First-principles data

Crystal  Space group  Case  Functional  Result
Si4CGe3  P-4m2  -  PBEsol  lowest ω<sub>opt</sub>(Γ) (< 0 if imaginary) 75.81 cm⁻¹; isotropic average of the lattice thermal conductivity tensor at room temperature 22.00 W/mK; lattice contribution to the thermal conductivity normal to the c axis at room temperature 23.57 W/mK; lattice thermal conductivity parallel to c (300 K) 18.86 W/mK; direction-averaged lattice contribution to the thermal conductivity at room temperature with every element isotopically pure 24.07 W/mK
hexagonal AgCu<sub>2</sub>Sn<sub>2</sub>  #187  -  r2SCAN  lowest ω<sub>opt</sub>(Γ) (< 0 if imaginary) -56.01 cm⁻¹
monoclinic ordered Sn<sub>0.4</sub>Si<sub>0.6</sub>  #8  at the lattice parameters of Ge<sub>2</sub>Si<sub>3</sub>  r2SCAN  lowest ω<sub>opt</sub>(Γ) (< 0 if imaginary) -33.45 cm⁻¹
scheelite-type zirconium orthogermanate  -  under biaxial strain of -0.8% in the (100) plane  PET-OMAD-S (machine-learned potential)  lowest ω<sub>opt</sub>(Γ) (< 0 if imaginary) 159.8 cm⁻¹